First-principles data

We ran r²SCAN+rVV10 on Ta2PtS6 in C2/m, monoclinic and found that its Pt 5d electron count per atom (filled states) is 8.5, its occupied Pt 5d band centre relative to E_F is -3.57 eV, its Ta 5d electron count per atom (filled states) is 3.6, its S 3p electron count per atom (filled states) is 4.4 and its occupied S 3p band centre relative to E_F is -3.57 eV.
When La2AuSi2 in C2/m, monoclinic is calculated with r2SCAN, the La 5d electron count per atom (filled states) is 2.2, the occupied La 5d band centre relative to E_F is -2.27 eV, the La 4f electron count per atom (filled states) is 0.2, the occupied La 4f band centre relative to E_F is -1.88 eV, the Au 5d electron count per atom (filled states) is 9.5 and the occupied Au 5d band centre relative to E_F is -5.48 eV.
When Sc2AgSn4 in I4/mmm, tetragonal is calculated with r2SCAN, the Sn 5p electron count per atom (filled states) is 2.9 and the occupied Sn 5p band centre relative to E_F is -3.09 eV.
We ran r2SCAN on Ag2Ru2O7 in C2/m, monoclinic and found that its Ag 4d electron count per atom (filled states) is 9.7, its centre of gravity of the occupied Ag 4d states with respect to the top of the valence band is -2.50 eV, its Ru 4d electron count per atom (filled states) is 5.5, its centre of gravity of the occupied Ru 4d states with respect to the top of the valence band is -5.40 eV, its O 2p electron count per atom (filled states) is 4.8 and its centre of gravity of the occupied O 2p states with respect to the top of the valence band is -4.47 eV.
We ran r²SCAN+U on Na2Cu(SeO4)2 in P-1, triclinic and found that its Cu 3d electron count per atom (filled states) is 9.2, its centre of gravity of the occupied Cu 3d states with respect to the top of the valence band is -3.17 eV, its Se 4p electron count per atom (filled states) is 1.4, its centre of gravity of the occupied Se 4p states with respect to the top of the valence band is -5.46 eV, its O 2p electron count per atom (filled states) is 4.9 and its centre of gravity of the occupied O 2p states with respect to the top of the valence band is -2.42 eV.
We ran r2SCAN on Ag2ZnF8 in P2_1/c, monoclinic and found that its Ag 4d electron count per atom (filled states) is 8.9, its centre of gravity of the occupied Ag 4d states with respect to the top of the valence band is -3.05 eV, its Zn 3d electron count per atom (filled states) is 9.9, its centre of gravity of the occupied Zn 3d states with respect to the top of the valence band is -3.18 eV, its F 2p electron count per atom (filled states) is 5.6 and its centre of gravity of the occupied F 2p states with respect to the top of the valence band is -2.46 eV.
We ran r2SCAN on Eu5Nb4O15 in P-3m1 and found that its Eu 5d electron count per atom (filled states) is 0.8, its occupied Eu 5d band centre relative to E_F is -5.65 eV, its Eu 4f electron count per atom (filled states) is 6.7, its occupied Eu 4f band centre relative to E_F is -0.19 eV, its Nb 4d electron count per atom (filled states) is 2.6 and its occupied Nb 4d band centre relative to E_F is -6.67 eV.
We ran r²SCAN+rVV10 on Ba2PdBi6 in P-3m1 and found that its Ba 5p electron count per atom (filled states) is 6.0, its occupied Ba 5p band centre relative to E_F is -14.08 eV, its Pd 4d electron count per atom (filled states) is 9.3, its occupied Pd 4d band centre relative to E_F is -3.30 eV, its Bi 6s electron count per atom (filled states) is 1.9 and its occupied Bi 6s band centre relative to E_F is -10.88 eV.
We ran r²SCAN+U on ZnCrSF5 in P1 and found that its Zn 3d electron count per atom (filled states) is 9.9, its centre of gravity of the occupied Zn 3d states with respect to the top of the valence band is -5.22 eV, its Cr 3d electron count per atom (filled states) is 3.8, its centre of gravity of the occupied Cr 3d states with respect to the top of the valence band is -2.74 eV, its S 3p electron count per atom (filled states) is 3.9 and its centre of gravity of the occupied S 3p states with respect to the top of the valence band is -3.07 eV.
When K2UBr2Cl4 in C2/m, monoclinic is calculated with r²SCAN+U, the K 3p electron count per atom (filled states) is 6.0, the centre of gravity of the occupied K 3p states with respect to the top of the valence band is -12.78 eV, the U 6d electron count per atom (filled states) is 2.2, the U 5f electron count per atom (filled states) is 2.8, the centre of gravity of the occupied U 5f states with respect to the top of the valence band is -0.77 eV and the Br 4p electron count per atom (filled states) is 5.4.
When GeTaF7 in P2_1, monoclinic is calculated with r²SCAN+rVV10, the F 2p electron count per atom (filled states) is 5.5 and the centre of gravity of the occupied F 2p states with respect to the top of the valence band is -3.50 eV.
When Ti2Cu2Zn in I4/mmm, tetragonal is calculated with r2SCAN, the Ti 3d electron count per atom (filled states) is 3.0, the occupied Ti 3d band centre relative to E_F is -1.45 eV, the Cu 3d electron count per atom (filled states) is 9.7, the occupied Cu 3d band centre relative to E_F is -3.46 eV, the Zn 3d electron count per atom (filled states) is 10 and the occupied Zn 3d band centre relative to E_F is -7.57 eV.
When CuPuF6 in P-1, triclinic is calculated with r²SCAN+U, the F 2p electron count per atom (filled states) is 5.5 and the centre of gravity of the occupied F 2p states with respect to the top of the valence band is -4.05 eV.
When Sr4CaB3N6 in Im-3m, cubic is calculated with r2SCAN, the B 2p electron count per atom (filled states) is 1.5, the occupied B 2p band centre relative to E_F is -6.63 eV, the N 2p electron count per atom (filled states) is 4.5 and the occupied N 2p band centre relative to E_F is -5.92 eV.
We ran r²SCAN+rVV10 on SrLaBi2S6 in P2_1/c, monoclinic and found that its La 5d electron count per atom (filled states) is 1.8, its La 4f electron count per atom (filled states) is 0.2, its centre of gravity of the occupied La 4f states with respect to the top of the valence band is -2.07 eV, its Bi 6s electron count per atom (filled states) is 1.9, its centre of gravity of the occupied Bi 6s states with respect to the top of the valence band is -10.53 eV and its Bi 6p electron count per atom (filled states) is 2.2.
We ran r2SCAN on NiAuSb4 in P2_1/c, monoclinic and found that its Sb 5p electron count per atom (filled states) is 3.3 and its occupied Sb 5p band centre relative to E_F is -3.40 eV.
When BaCu4As3 in P4/mmm is calculated with r2SCAN, the Ba 5p electron count per atom (filled states) is 6.0, the occupied Ba 5p band centre relative to E_F is -13.62 eV, the Cu 3d electron count per atom (filled states) is 9.7, the occupied Cu 3d band centre relative to E_F is -3.08 eV, the As 4s electron count per atom (filled states) is 1.7 and the occupied As 4s band centre relative to E_F is -11.19 eV.
When Ba2CrNbO6 in P6_3/mmc, hexagonal is calculated with r²SCAN+U, the O 2p electron count per atom (filled states) is 5.1 and the centre of gravity of the occupied O 2p states with respect to the top of the valence band is -2.96 eV.
When V5Zn in Cmmm, orthorhombic is calculated with r2SCAN, the V 3d electron count per atom (filled states) is 4.0, the occupied V 3d band centre relative to E_F is -1.60 eV, the Zn 3d electron count per atom (filled states) is 9.9 and the occupied Zn 3d band centre relative to E_F is -7.15 eV.
We ran r2SCAN on CaPd5In2 in I4/mmm, tetragonal and found that its Pd 4d electron count per atom (filled states) is 9.5, its occupied Pd 4d band centre relative to E_F is -2.79 eV, its In 5s electron count per atom (filled states) is 1.0, its occupied In 5s band centre relative to E_F is -6.59 eV, its In 5p electron count per atom (filled states) is 2.1 and its occupied In 5p band centre relative to E_F is -3.81 eV.
We ran r²SCAN+rVV10 on LiBiMgBr6 in P-31c, trigonal and found that its Bi 6s electron count per atom (filled states) is 2.0, its centre of gravity of the occupied Bi 6s states with respect to the top of the valence band is -9.25 eV, its Bi 6p electron count per atom (filled states) is 2.0, its Br 4p electron count per atom (filled states) is 5.5 and its centre of gravity of the occupied Br 4p states with respect to the top of the valence band is -1.55 eV.
When Y5O4(SeO3)2Br3 in C2/m, monoclinic is calculated with r2SCAN, the O 2p electron count per atom (filled states) is 4.9 and the centre of gravity of the occupied O 2p states with respect to the top of the valence band is -2.59 eV.
When Cs6HI2Cl3 in C2/m, monoclinic is calculated with r²SCAN+rVV10, the Cl 3p electron count per atom (filled states) is 5.8 and the centre of gravity of the occupied Cl 3p states with respect to the top of the valence band is -2.55 eV.
When α-Ni2P2O7 in P21/c is calculated with r²SCAN+U, the Ni 3d electron count per atom (filled states) is 8.2, the centre of gravity of the occupied Ni 3d states with respect to the top of the valence band is -2.46 eV, the P 3p electron count per atom (filled states) is 1.1, the centre of gravity of the occupied P 3p states with respect to the top of the valence band is -5.83 eV, the O 2p electron count per atom (filled states) is 5.1 and the centre of gravity of the occupied O 2p states with respect to the top of the valence band is -3.43 eV.